| compound | symmetry | method | remark | net magnetic moment [μB/formula unit] |
|---|---|---|---|---|
| InS27Zn26 | F-43m | r2SCANh | the magnetic order is undecided | 0.50 |